First-principles data

We ran a learned potential, harmonic, at constant volume, without any electrons' part, on a structure that the potential relaxed and DFT didn't on Ti4Nb2GaAlH2 in C2, monoclinic and found that its harmonic heat capacity at 298 K by a learned potential is 188 J/(mol K). We ran PET-MAD, harmonic, at constant volume, on a structure that the potential relaxed and DFT didn't on Sr3SnOS4 in Pca21 and found that its harmonic heat capacity at 298 K by a learned potential is 205.2 J/(mol K). We ran a learned potential, harmonic, at constant volume, without any electrons' part, on a structure that the potential relaxed and DFT didn't on Ag2Ta4O11 in R-3c and found that its harmonic heat capacity at 298 K by a learned potential is 326 J/(mol K). We ran a learned potential, harmonic, at constant volume, without any electrons' part, on a structure that the potential relaxed and DFT didn't on Sc6V24C25 in C2/m, monoclinic and found that its harmonic heat capacity at 298 K by a learned potential is 941 J/(mol K). When Zr5Al3 in P-3m1, trigonal is calculated with a learned potential, harmonic, at constant volume, without any electrons' part, on a structure that the potential relaxed and DFT didn't, the harmonic heat capacity at 298 K by a learned potential is 184.8 J/(mol K). When Cd2BeO3 in Pca2_1, orthorhombic is calculated with PET-MAD, harmonic, at constant volume, on a structure that the potential relaxed and DFT didn't, the harmonic heat capacity at 298 K by a learned potential is 114.6 J/(mol K). When HfSn3 in Cmmm, orthorhombic is calculated with PET-MAD, harmonic, at constant volume, on a structure that the potential relaxed and DFT didn't, the harmonic heat capacity at 298 K by a learned potential is 97.2 J/(mol K). When Ta18WGe11 in C2, monoclinic (element: W) is calculated with a learned potential, harmonic, at constant volume, without any electrons' part, on a structure that the potential relaxed and DFT didn't, the harmonic heat capacity at 298 K by a learned potential is 705 J/(mol K). We ran a learned potential, harmonic, at constant volume, without any electrons' part, on a structure that the potential relaxed and DFT didn't on Fe2WO6 in Pbcn, orthorhombic and found that its harmonic heat capacity at 298 K by a learned potential is 167.4 J/(mol K). When Au in P-3c1 is calculated with a learned potential, harmonic, at constant volume, on a structure that the potential relaxed and DFT didn't, the harmonic heat capacity at 298 K by a learned potential is 24.4 J/(mol K). Experiment gives Au (fcc, Fm-3m) a heat capacity of 25.6 J/(mol K). We ran PET-MAD, harmonic, at constant volume, on a structure that the potential relaxed and DFT didn't on PdZrO3 in P-1, triclinic and found that its harmonic heat capacity at 298 K by a learned potential is 95.0 J/(mol K). We ran a learned potential, harmonic, at constant volume, on a structure that the potential relaxed and DFT didn't on Hf2(CN2)N2 in P-3m1, trigonal and found that its harmonic heat capacity at 298 K by a learned potential is 118.3 J/(mol K). We ran a learned potential, harmonic, at constant volume, without any electrons' part, on a structure that the potential relaxed and DFT didn't on Ti3Ru3AsP2 in P-62m, hexagonal and found that its harmonic heat capacity at 298 K by a learned potential is 200.7 J/(mol K). When ZrVGe2 in Pbam is calculated with PET-OMat, harmonic, at constant volume, on a structure that the potential relaxed and DFT didn't, the harmonic heat capacity at 298 K by a learned potential is 92.8 J/(mol K). We ran PET-MAD, harmonic, at constant volume, on a structure that the potential relaxed and DFT didn't on W3C2 in Amm2, orthorhombic and found that its harmonic heat capacity at 298 K by a learned potential is 97.5 J/(mol K). We ran PET-MAD, harmonic, at constant volume, on a structure that the potential relaxed and DFT didn't on ScS2 in P2/c, monoclinic and found that its harmonic heat capacity at 298 K by a learned potential is 67.2 J/(mol K). We ran PET-MAD, harmonic, at constant volume, on a structure that the potential relaxed and DFT didn't on NiPtS2 in Pmna and found that its harmonic heat capacity at 298 K by a learned potential is 86.4 J/(mol K). We ran a learned potential, harmonic, at constant volume, without any electrons' part, on a structure that the potential relaxed and DFT didn't on chalcopyrite LiGaTe2 in I-42d and found that its harmonic heat capacity at 298 K by a learned potential is 92.4 J/(mol K). When Cu2CSe3 in P1 is calculated with PET-MAD, harmonic, at constant volume, on a structure that the potential relaxed and DFT didn't, the harmonic heat capacity at 298 K by a learned potential is 128.4 J/(mol K). When NiMn4O5 in R-3m, rhombohedral (element: O) is calculated with a learned potential, harmonic, at constant volume, without any electrons' part, on a structure that the potential relaxed and DFT didn't, the harmonic heat capacity at 298 K by a learned potential is 209 J/(mol K). When YNiHfN3 in Pnma is calculated with PET-MAD, harmonic, at constant volume, on a structure that the potential relaxed and DFT didn't, the harmonic heat capacity at 298 K by a learned potential is 115.8 J/(mol K). We ran a learned potential, harmonic, at constant volume, without any electrons' part, on a structure that the potential relaxed and DFT didn't on (H3O)4HfRuF12 in P-1 and found that its harmonic heat capacity at 298 K by a learned potential is 426 J/(mol K). We ran PET-MAD, harmonic, at constant volume, on a structure that the potential relaxed and DFT didn't on Li3In2Se4F in Cm, monoclinic and found that its harmonic heat capacity at 298 K by a learned potential is 225 J/(mol K). When Cu4AgBe3 in P4/mmm, tetragonal is calculated with a learned potential, harmonic, at constant volume, without any electrons' part, on a structure that the potential relaxed and DFT didn't, the harmonic heat capacity at 298 K by a learned potential is 172.8 J/(mol K).